V2MoSe6 (space group P-6m2), +1% uniaxial strain along [11-20] by PBEsol+DMFT → γ 30.879 mJ/(mol K²)
titanium arsenide TiAs (space group P6₃/mmc) by PBEsol+DMFT → γ 2.532 mJ/(mol K²)
TaNb2W3 (space group P4/mmm) by PBEsol+DMFT → γ 9.420 mJ/(mol K²)
intermetallic Nb₂IrGa₃ (space group R3̄m) by PBEsol+DMFT → γ 7.728 mJ/(mol K²)
tungsten molybdenum silicide WMoSi (space group Pmmn) by PBEsol+DMFT → γ 4.014 mJ/(mol K²)
intermetallic Mn₃Mo (space group Immm), biaxially strained by -2.4% in the (001) plane by PBEsol+DMFT → γ 54.68 mJ/(mol K²)
ZrCoNiSi2 (space group I-4m2), -2% uniaxial strain along [001] by PBEsol+DMFT → γ 16.490 mJ/(mol K²)
intermetallic Mo₁₂CoIr₃ (space group Fm3̄) by PBEsol+DMFT → γ 65.18 mJ/(mol K²)
zirconium cobalt arsenide ZrCoAs (space group P4/nmm), lattice parameters set to ZrIrAs values by PBEsol+DMFT → γ 11.100 mJ/(mol K²)
intermetallic YMn₂Cu (space group R3m) by PBEsol+DMFT → γ 2.668 mJ/(mol K²)
vanadium manganese germanide VMn₂Ge (space group P4/mmm), ε_biax = +2.4% in the (100) plane, all other strains zero by PBEsol+DMFT → γ 20.864 mJ/(mol K²)
cobalt aluminum germanide CoAlGe (space group P4/nmm), (100) facet, t_film = 9.7 Å by PBEsol+DMFT → γ 6.087 mJ/(mol K²)